Computed values

formula	space group	functional	result
PrCoGa	Pnma	r2SCAN	elastic modulus c11 134 GPa; elastic modulus c12 31.4 GPa; elastic modulus c13 47.3 GPa; elastic modulus c22 140 GPa; elastic modulus c23 44.9 GPa; elastic modulus c33 105 GPa
Ni2Pd5	C2/c	r2SCAN	enthalpy of formation 0.03 eV per atom